Simulation summary

CsNa2Li3Bi2 (P3m1) was studied in DFT (LDA), where its cell volume V equals 239.9 Å³ and its number of formula units Z equals 1.
Within PET-OMat-S (machine-learned potential), Ag2Cu3 (R-3m) is found to have a unit cell volume (hexagonal axes, 15 atoms) of 215.9 Å³ and a volume per atom of 14.39 Å³.
AlIn3P3Sb (Pm) was studied in DFT (r2SCAN), where its unit-cell volume equals 211.0 Å³ and its number of formula units Z equals 1.
rock-salt hafnium monocarbide (Fm-3m) was studied in DFT (PBEsol), where its cell volume V (Z = 4) equals 97.77 Å³ and its volume per atom equals 12.22 Å³.
K2NiF4-type Sr2CrO4 was studied in DFT (r2SCAN), where its unit cell volume (Z = 2) equals 179.9 Å³ and its volume per atom equals 12.85 Å³.
Within optB88-vdW, La2Cl3I3 (Amm2) is found to have a unit cell volume of 521.5 Å³, a number of formula units Z of 2 and a volume per atom of 32.59 Å³.
Within r²SCAN+rVV10, Au2Se (Pn-3m) is found to have a cell volume (Z = 2) of 166.7 Å³ and a volume per atom of 27.79 Å³.
RbNa2AlH6 (R3) was studied in DFT (r2SCAN), where its unit cell volume (hexagonal axes) equals 423.3 Å³ and its number of formula units Z equals 3.
HgGeO3 (R32) was studied in WC, where its cell volume V (hexagonal axes, Z = 6) equals 355.5 Å³.
4H-germanium (P6_3/mmc) was studied in DFT (PBE), where its cell volume (8 atoms) equals 190.9 Å³ and its volume per atom equals 23.86 Å³.
YMgInS4 (P4_122) was studied in r²SCAN+rVV10, where its unit-cell volume equals 654.4 Å³ and its number of atoms in the cell equals 28.
Within DFT (r2SCAN), BaOCl (C2/m) is found to have a unit-cell volume (Z = 4) of 441.6 Å³ and a volume per atom of 36.80 Å³.
rutile CrO2 (P42/mnm) was studied in DFT (PBEsol) (remark: not the ground state), where its cell volume V equals 55.82 Å³ and its number of atoms in the cell equals 6.
Within PET-MAD-S 1.6 (machine-learned potential), CaAgAs (P-62m) is found to have a unit cell volume of 191.9 Å³ and a number of formula units Z of 3.
Fe2NiCu (Cm) was studied in PET-OMat-S (machine-learned potential), where its unit cell volume (8 atoms) equals 91.93 Å³.
CsZn2BO3Cl2 (R32) was studied in DFT (r2SCAN), where its unit cell volume (hexagonal axes) equals 624.6 Å³ and its number of formula units Z equals 3.
Within DFT (r2SCAN), Ca2CuZn2As3 (P6_3/mmc) is found to have a volume of the unit cell (Z = 2) of 326.7 Å³ and a volume per atom of 20.42 Å³.
Within r²SCAN+rVV10, Ba3GeO (Pnma) is found to have a unit cell volume (Z = 4) of 609.6 Å³ and a volume per atom of 30.48 Å³.
Within DFT (PBEsol), BaSe (P63/mmc) is found to have a cell volume V of 139.2 Å³ and a number of atoms in the cell of 4.
Within r²SCAN+rVV10, beta-digallium triselenide (Cc) is found to have a unit cell volume of 492.2 Å³ and a number of formula units Z of 4.
Within DFT (r2SCAN), MgRh2Sn2 (P-3m1) is found to have a unit cell volume of 92.85 Å³ and a number of atoms in the cell of 5.
KLaTl2I6 (R3) was studied in hybrid DFT (HSE06), where its unit cell volume (hexagonal axes, 30 atoms) equals 1516 Å³ and its volume per atom equals 50.53 Å³.
CdHgSSe (R3m) was studied in Stillinger-Weber (force field), where its unit-cell volume (hexagonal axes) equals 317.2 Å³, its number of atoms in the cell equals 12 and its volume per atom equals 26.43 Å³.
Within DFT (r2SCAN), RbAs (P2_12_12_1) is found to have a volume of the conventional unit cell (16 atoms) of 559.4 Å³.
Within DFT (r2SCAN), CaAs3 (C2/m) is found to have a cell volume V (Z = 4) of 374.3 Å³ and a volume per atom of 23.40 Å³.
Within r²SCAN+rVV10, PbSiAs2 (I-42d) is found to have a unit-cell volume of 394.4 Å³, a number of atoms in the cell of 16 and a volume per atom of 24.65 Å³.
Ru2Ni (P4/nmm) was studied in DFT (PBEsol), where its unit cell volume equals 74.66 Å³, its number of atoms in the cell equals 6 and its volume per atom equals 12.44 Å³.
Within DFT (r2SCAN), SrFeO4 (P21/c) is found to have a volume of the conventional unit cell (24 atoms) of 339.4 Å³.
Within optB86b-vdW, LuNi2B2C (I4/mmm) is found to have a unit cell volume (12 atoms) of 125.5 Å³.
Ba2LaRuO6 (P-1) was studied in DFT (PBEsol) (remark: not the ground state), where its cell volume equals 153.2 Å³ and its number of atoms in the cell equals 10.
SrPt2GaAl (I-4m2) was studied in DFT (PBEsol), where its cell volume V equals 195.7 Å³, its number of atoms in the cell equals 10 and its volume per atom equals 19.57 Å³.
InSb3Te6 (R3m) was studied in PBE+D3(BJ), where its unit-cell volume (hexagonal axes, Z = 3) equals 933.3 Å³.